Calculated properties

1. orthorhombic LuFeO3: HSE06 electronic permittivity 5.00, refractive index 2.24, birefringence 0.059, reflectance below the gap 0.146, electronic polarisability 7.48 Å³ per formula unit
2. InSb4F13 [I-4]: r2SCAN electronic permittivity 2.86, refractive index 1.69, birefringence 0.031, reflectance below the gap 0.066, electronic polarisability 27.3 Å³ per formula unit, highest polar longitudinal frequency 582 cm-1
3. Li3As [P6_3/mmc]: r2SCAN electronic permittivity 6.54, ionic permittivity 4.68, refractive index 2.56, birefringence 0.000, reflectance below the gap 0.192, electronic polarisability 9.87 Å³ per formula unit [measured: refractive index = 2.28 (at 589 nm, only one index listed)]
4. sigma-Ni2P2O7 [P21/c]: r2SCAN+U and HSE06 electronic permittivity 3.13, ionic permittivity 4.60, refractive index 1.77, birefringence 0.012, reflectance below the gap 0.077, electronic polarisability 11.4 Å³ per formula unit